{"formula": "PbAl2O4", "sg": "Ama2", "xc": "r2SCAN meta-GGA", "BTE-calculated LTC along the a axis at 300 K using r2SCAN [W/m-K]": 2.03, "κ_lat,b (300 K, BTE, r2SCAN) [W/m-K]": 2.92, "lattice thermal conductivity κ_L in the c direction at 300 K from the phonon BTE with the r2SCAN functional [W/m-K]": 1.85, "MFP below which phonons contribute 50% of κ_lat at 300 K (r²SCAN, BTE) [nm]": 2.5, "isotropic average of the lattice thermal conductivity tensor at 300 K without isotopic disorder (phonon Boltzmann equation, r2SCAN meta-GGA) [W/m-K]": 2.27, "proportion of heat-carrying phonon scattering due to four-phonon interactions in an r2SCAN BTE calculation at 300 K [%]": 20.8}
{"formula": "Cu1 Ga1 Mn1 S3", "sg": "Cm", "xc": "r2SCAN meta-GGA", "remark": "without scattering by spins", "BTE-calculated LTC along the a axis at 300 K using r2SCAN [W/m-K]": 7.09, "κ_lat,b (300 K, BTE, r2SCAN) [W/m-K]": 8.54, "lattice thermal conductivity κ_L in the c direction at 300 K from the phonon BTE with the r2SCAN functional [W/m-K]": 7.17, "isotropic average of the lattice thermal conductivity tensor at 300 K without isotopic disorder (phonon Boltzmann equation, r2SCAN meta-GGA) [W/m-K]": 7.72, "highest principal lattice thermal conductivity (LTC) at 300 K from an r2SCAN phonon BTE calculation [W/m-K]": 8.54}
{"formula": "P2 Rb2 Sn1", "sg": "Ibam", "xc": "r²SCAN+rVV10", "BTE-calculated LTC along the a axis at 300 K using r2SCAN [W/m-K]": 0.84, "κ_lat,b (300 K, BTE, r2SCAN) [W/m-K]": 0.59, "lattice thermal conductivity κ_L in the c direction at 300 K from the phonon BTE with the r2SCAN functional [W/m-K]": 1.67, "MFP below which phonons contribute 50% of κ_lat at 300 K (r²SCAN, BTE) [nm]": 7.8, "isotropic average of the lattice thermal conductivity tensor at 300 K without isotopic disorder (phonon Boltzmann equation, r2SCAN meta-GGA) [W/m-K]": 1.04, "proportion of heat-carrying phonon scattering due to four-phonon interactions in an r2SCAN BTE calculation at 300 K [%]": 14.8}
{"formula": "ZnTeO4", "sg": "Pbcn", "xc": "r2SCAN meta-GGA", "BTE-calculated LTC along the a axis at 300 K using r2SCAN [W/m-K]": 4.20, "κ_lat,b (300 K, BTE, r2SCAN) [W/m-K]": 3.31, "lattice thermal conductivity κ_L in the c direction at 300 K from the phonon BTE with the r2SCAN functional [W/m-K]": 5.15, "MFP below which phonons contribute 50% of κ_lat at 300 K (r²SCAN, BTE) [nm]": 23.3, "isotropic average of the lattice thermal conductivity tensor at 300 K without isotopic disorder (phonon Boltzmann equation, r2SCAN meta-GGA) [W/m-K]": 4.27, "proportion of heat-carrying phonon scattering due to four-phonon interactions in an r2SCAN BTE calculation at 300 K [%]": 7.3}
{"formula": "Cs2 Mg3 P4 Sn1", "sg": "Cm", "xc": "r²SCAN+rVV10", "BTE-calculated LTC along the a axis at 300 K using r2SCAN [W/m-K]": 1.72, "κ_lat,b (300 K, BTE, r2SCAN) [W/m-K]": 3.63, "lattice thermal conductivity κ_L in the c direction at 300 K from the phonon BTE with the r2SCAN functional [W/m-K]": 2.16, "MFP below which phonons contribute 50% of κ_lat at 300 K (r²SCAN, BTE) [nm]": 36.1, "isotropic average of the lattice thermal conductivity tensor at 300 K without isotopic disorder (phonon Boltzmann equation, r2SCAN meta-GGA) [W/m-K]": 2.52, "proportion of heat-carrying phonon scattering due to four-phonon interactions in an r2SCAN BTE calculation at 300 K [%]": 8.7}
{"formula": "ceria (CeO2)", "xc": "r2SCAN meta-GGA", "BTE-calculated LTC along the a axis at 300 K using r2SCAN [W/m-K]": 13.95, "κ_lat,b (300 K, BTE, r2SCAN) [W/m-K]": 13.95, "lattice thermal conductivity κ_L in the c direction at 300 K from the phonon BTE with the r2SCAN functional [W/m-K]": 13.95, "MFP below which phonons contribute 50% of κ_lat at 300 K (r²SCAN, BTE) [nm]": 9.2, "isotropic average of the lattice thermal conductivity tensor at 300 K without isotopic disorder (phonon Boltzmann equation, r2SCAN meta-GGA) [W/m-K]": 13.98, "proportion of heat-carrying phonon scattering due to four-phonon interactions in an r2SCAN BTE calculation at 300 K [%]": 4.6, "measured": "thermal conductivity 12.1 W/(m K) (ceramic, 99+% pure, density 7.0 g/cm3), thermal conductivity 12 W/(m K) (ceramic, 300 K)"}
{"formula": "B2 C2 Mg1", "sg": "Pbcn", "xc": "r2SCAN meta-GGA", "BTE-calculated LTC along the a axis at 300 K using r2SCAN [W/m-K]": 9.55, "κ_lat,b (300 K, BTE, r2SCAN) [W/m-K]": 44.51, "lattice thermal conductivity κ_L in the c direction at 300 K from the phonon BTE with the r2SCAN functional [W/m-K]": 49.18, "MFP below which phonons contribute 50% of κ_lat at 300 K (r²SCAN, BTE) [nm]": 18.2, "isotropic average of the lattice thermal conductivity tensor at 300 K without isotopic disorder (phonon Boltzmann equation, r2SCAN meta-GGA) [W/m-K]": 39.80, "proportion of heat-carrying phonon scattering due to four-phonon interactions in an r2SCAN BTE calculation at 300 K [%]": 4.8}
{"formula": "O2 Si7 Y2", "sg": "R-3m", "xc": "r2SCAN meta-GGA", "BTE-calculated LTC along the a axis at 300 K using r2SCAN [W/m-K]": 24.31, "κ_lat,b (300 K, BTE, r2SCAN) [W/m-K]": 24.31, "MFP below which phonons contribute 50% of κ_lat at 300 K (r²SCAN, BTE) [nm]": 40.4, "isotropic average of the lattice thermal conductivity tensor at 300 K without isotopic disorder (phonon Boltzmann equation, r2SCAN meta-GGA) [W/m-K]": 19.06, "proportion of heat-carrying phonon scattering due to four-phonon interactions in an r2SCAN BTE calculation at 300 K [%]": 4.5, "highest principal lattice thermal conductivity (LTC) at 300 K from an r2SCAN phonon BTE calculation [W/m-K]": 24.31}
{"formula": "alpha-Gd2Mo3O12", "xc": "r2SCAN meta-GGA", "remark": "without scattering by spins", "BTE-calculated LTC along the a axis at 300 K using r2SCAN [W/m-K]": 0.93, "κ_lat,b (300 K, BTE, r2SCAN) [W/m-K]": 1.05, "lattice thermal conductivity κ_L in the c direction at 300 K from the phonon BTE with the r2SCAN functional [W/m-K]": 0.97, "isotropic average of the lattice thermal conductivity tensor at 300 K without isotopic disorder (phonon Boltzmann equation, r2SCAN meta-GGA) [W/m-K]": 0.98, "highest principal lattice thermal conductivity (LTC) at 300 K from an r2SCAN phonon BTE calculation [W/m-K]": 1.05}
{"formula": "Al1 Ga2 In1 O6", "sg": "C2/c", "xc": "r2SCAN meta-GGA", "BTE-calculated LTC along the a axis at 300 K using r2SCAN [W/m-K]": 10.37, "κ_lat,b (300 K, BTE, r2SCAN) [W/m-K]": 12.37, "lattice thermal conductivity κ_L in the c direction at 300 K from the phonon BTE with the r2SCAN functional [W/m-K]": 16.63, "MFP below which phonons contribute 50% of κ_lat at 300 K (r²SCAN, BTE) [nm]": 118.2, "isotropic average of the lattice thermal conductivity tensor at 300 K without isotopic disorder (phonon Boltzmann equation, r2SCAN meta-GGA) [W/m-K]": 13.25, "proportion of heat-carrying phonon scattering due to four-phonon interactions in an r2SCAN BTE calculation at 300 K [%]": 4.0}
{"formula": "BaTe2", "sg": "I4/mcm", "xc": "r2SCAN meta-GGA", "BTE-calculated LTC along the a axis at 300 K using r2SCAN [W/m-K]": 1.43, "κ_lat,b (300 K, BTE, r2SCAN) [W/m-K]": 1.43, "lattice thermal conductivity κ_L in the c direction at 300 K from the phonon BTE with the r2SCAN functional [W/m-K]": 1.40, "MFP below which phonons contribute 50% of κ_lat at 300 K (r²SCAN, BTE) [nm]": 9.4, "isotropic average of the lattice thermal conductivity tensor at 300 K without isotopic disorder (phonon Boltzmann equation, r2SCAN meta-GGA) [W/m-K]": 1.43, "proportion of heat-carrying phonon scattering due to four-phonon interactions in an r2SCAN BTE calculation at 300 K [%]": 9.0}
{"formula": "Ca1 Ge1 Li2 O4", "sg": "I-42m", "xc": "r2SCAN meta-GGA", "BTE-calculated LTC along the a axis at 300 K using r2SCAN [W/m-K]": 8.77, "κ_lat,b (300 K, BTE, r2SCAN) [W/m-K]": 8.77, "lattice thermal conductivity κ_L in the c direction at 300 K from the phonon BTE with the r2SCAN functional [W/m-K]": 5.67, "MFP below which phonons contribute 50% of κ_lat at 300 K (r²SCAN, BTE) [nm]": 20.6, "isotropic average of the lattice thermal conductivity tensor at 300 K without isotopic disorder (phonon Boltzmann equation, r2SCAN meta-GGA) [W/m-K]": 7.90, "proportion of heat-carrying phonon scattering due to four-phonon interactions in an r2SCAN BTE calculation at 300 K [%]": 13.0}
{"formula": "Hg2 P4 Si1 Sn1", "sg": "I-4", "xc": "r2SCAN meta-GGA", "BTE-calculated LTC along the a axis at 300 K using r2SCAN [W/m-K]": 1.95, "κ_lat,b (300 K, BTE, r2SCAN) [W/m-K]": 1.95, "lattice thermal conductivity κ_L in the c direction at 300 K from the phonon BTE with the r2SCAN functional [W/m-K]": 1.72, "MFP below which phonons contribute 50% of κ_lat at 300 K (r²SCAN, BTE) [nm]": 78.8, "isotropic average of the lattice thermal conductivity tensor at 300 K without isotopic disorder (phonon Boltzmann equation, r2SCAN meta-GGA) [W/m-K]": 1.90, "proportion of heat-carrying phonon scattering due to four-phonon interactions in an r2SCAN BTE calculation at 300 K [%]": 27.8}
{"formula": "Ba6 Ga2 O1", "sg": "P2_1/c", "xc": "r2SCAN meta-GGA", "remark": "without scattering by electrons or spins; metallic, and in good metals electrons carry most of the heat; the lattice part leaves out scattering by electrons, so may be too high", "BTE-calculated LTC along the a axis at 300 K using r2SCAN [W/m-K]": 0.76, "κ_lat,b (300 K, BTE, r2SCAN) [W/m-K]": 0.62, "lattice thermal conductivity κ_L in the c direction at 300 K from the phonon BTE with the r2SCAN functional [W/m-K]": 0.70, "isotropic average of the lattice thermal conductivity tensor at 300 K without isotopic disorder (phonon Boltzmann equation, r2SCAN meta-GGA) [W/m-K]": 0.70, "highest principal lattice thermal conductivity (LTC) at 300 K from an r2SCAN phonon BTE calculation [W/m-K]": 0.77}
{"formula": "O6 Pd1 Sr1 Te1", "sg": "P312", "xc": "r²SCAN+rVV10", "BTE-calculated LTC along the a axis at 300 K using r2SCAN [W/m-K]": 12.31, "κ_lat,b (300 K, BTE, r2SCAN) [W/m-K]": 12.31, "lattice thermal conductivity κ_L in the c direction at 300 K from the phonon BTE with the r2SCAN functional [W/m-K]": 5.03, "MFP below which phonons contribute 50% of κ_lat at 300 K (r²SCAN, BTE) [nm]": 34.1, "isotropic average of the lattice thermal conductivity tensor at 300 K without isotopic disorder (phonon Boltzmann equation, r2SCAN meta-GGA) [W/m-K]": 10.04, "proportion of heat-carrying phonon scattering due to four-phonon interactions in an r2SCAN BTE calculation at 300 K [%]": 4.4}
{"formula": "PbGe3Se4", "sg": "Pm", "xc": "r²SCAN+rVV10", "BTE-calculated LTC along the a axis at 300 K using r2SCAN [W/m-K]": 1.21, "κ_lat,b (300 K, BTE, r2SCAN) [W/m-K]": 2.75, "lattice thermal conductivity κ_L in the c direction at 300 K from the phonon BTE with the r2SCAN functional [W/m-K]": 0.66, "MFP below which phonons contribute 50% of κ_lat at 300 K (r²SCAN, BTE) [nm]": 12.4, "isotropic average of the lattice thermal conductivity tensor at 300 K without isotopic disorder (phonon Boltzmann equation, r2SCAN meta-GGA) [W/m-K]": 1.56, "proportion of heat-carrying phonon scattering due to four-phonon interactions in an r2SCAN BTE calculation at 300 K [%]": 11.4}
{"formula": "Hf2 O5 Se2 Tb2", "sg": "I4/mmm", "xc": "r2SCAN meta-GGA", "BTE-calculated LTC along the a axis at 300 K using r2SCAN [W/m-K]": 6.70, "κ_lat,b (300 K, BTE, r2SCAN) [W/m-K]": 6.70, "lattice thermal conductivity κ_L in the c direction at 300 K from the phonon BTE with the r2SCAN functional [W/m-K]": 2.73, "MFP below which phonons contribute 50% of κ_lat at 300 K (r²SCAN, BTE) [nm]": 33.6, "isotropic average of the lattice thermal conductivity tensor at 300 K without isotopic disorder (phonon Boltzmann equation, r2SCAN meta-GGA) [W/m-K]": 5.41, "proportion of heat-carrying phonon scattering due to four-phonon interactions in an r2SCAN BTE calculation at 300 K [%]": 8.2}
{"formula": "CsSrAsSe4", "sg": "P21", "xc": "r²SCAN+rVV10", "BTE-calculated LTC along the a axis at 300 K using r2SCAN [W/m-K]": 0.44, "κ_lat,b (300 K, BTE, r2SCAN) [W/m-K]": 0.64, "lattice thermal conductivity κ_L in the c direction at 300 K from the phonon BTE with the r2SCAN functional [W/m-K]": 0.43, "MFP below which phonons contribute 50% of κ_lat at 300 K (r²SCAN, BTE) [nm]": 11.2, "isotropic average of the lattice thermal conductivity tensor at 300 K without isotopic disorder (phonon Boltzmann equation, r2SCAN meta-GGA) [W/m-K]": 0.50, "proportion of heat-carrying phonon scattering due to four-phonon interactions in an r2SCAN BTE calculation at 300 K [%]": 11.1}